Simulation summary

When As vacancy in CdAs2 in I4122 (in the growth that favours it most) is calculated with r2SCAN+rVV10 with HSE06 band edges, the defect formation energy E^f for a mid-gap Fermi level is 1.32 eV.
We ran r2SCAN with HSE06 band edges on interstitial S in chalcopyrite CuAlS2 in I-42d (in the growth that favours it most) (remark: further charges may be stable) and found that its defect formation energy E^f for a mid-gap Fermi level is 2.58 eV.
We ran r2SCAN+rVV10 with HSE06 band edges on a Ni atom occupying a B lattice site in h-boron nitride in P6₃/mmc, hexagonal (at the defect's most favorable μ limit) and found that its defect formation energy E^f for a mid-gap Fermi level is 5.11 eV.
We ran r2SCAN with HSE06 band edges on a Te self-interstitial in Cu₁₀Te₄S₁₃ in Cm, monoclinic (at the defect's most favorable μ limit) (remark: further charges may be stable) and found that its defect formation energy E^f for a mid-gap Fermi level is 1.56 eV.